{"compound": "CsB4O6", "space_group": "R-3c, rhombohedral", "method": "r²SCAN", "unit cell volume (hexagonal axes) [Å³]": 1727, "number of formula units Z": 12}
{"compound": "Eu2Pd3AuGa4", "space_group": "P-4m2, tetragonal", "method": "r²SCAN", "unit cell volume [Å³]": 197.5, "number of atoms in the cell": 10}